Computed values

τ-manganese aluminum (P4/mmm, No. 123)
functional: r2SCAN
highest phonon frequency: 361 cm-1
mean phonon frequency: 241 cm-1
Debye temperature of the mean phonon frequency: 462 K
widest phonon gap: 0 cm-1
zero point energy: 44.8 meV/atom
isochoric specific heat at 298 K: 0.541 J/(g K)

rhombohedral IrTe6Br3 (R-3c, No. 167)
functional: r2SCAN+rVV10
highest phonon frequency: 185 cm-1
highest longitudinal phonon frequency at gamma: 185 cm-1
mean phonon frequency: 111 cm-1
Debye temperature of the mean phonon frequency: 213 K
widest phonon gap: 0 cm-1
zero point energy: 20.7 meV/atom

rhombohedral Ba3AgSbO6 (R-3c, No. 167)
functional: r2SCAN
highest phonon frequency: 610 cm-1
mean phonon frequency: 252 cm-1
Debye temperature of the mean phonon frequency: 483 K
widest phonon gap: 34 cm-1
zero point energy: 46.8 meV/atom
isochoric specific heat at 298 K: 0.319 J/(g K)

rhombohedral perovskite BiAlO3
functional: r2SCAN
highest phonon frequency: 743 cm-1
mean phonon frequency: 359 cm-1
Debye temperature of the mean phonon frequency: 689 K
widest phonon gap: 33 cm-1
zero point energy: 66.8 meV/atom
isochoric specific heat at 298 K: 0.334 J/(g K)

orthorhombic Ba3MgGe2 (Ibam, No. 72)
functional: r2SCAN
remark: may be too low, without LO-TO splitting
highest phonon frequency: 217 cm-1